Calculated properties

Task: estimate the r²SCAN+rVV10 result for BaPu₂Cl₈ (P1̄, no. 2).
Answer: VB effective density of states at 300 K 1.3e+21 cm^-3, energy separation to the next valence band of the same spin 0.03 eV and energy distance to the opposite-spin VBM 1.88 eV

Q: What does r2SCAN give for Cu₂MgO₄ (Fd3̄m, no. 227)?
A: The VB effective density of states at 300 K is 5.5e+20 cm^-3, the energy separation to the next valence band of the same spin is 0.00 eV and the energy distance to the opposite-spin VBM is 0.60 eV.

Task: estimate the r²SCAN+U result for Ba₂CrF₆ (Cmce, no. 64).
Answer: VB effective density of states at 300 K 5.8e+20 cm^-3 and energy separation to the next valence band of the same spin 0.11 eV

Task: estimate the r²SCAN+rVV10 result for NiNF (P-3m1).
Answer: VB effective density of states at 300 K 1.6e+21 cm^-3, energy separation to the next valence band of the same spin 0.00 eV and energy distance to the opposite-spin VBM 0.10 eV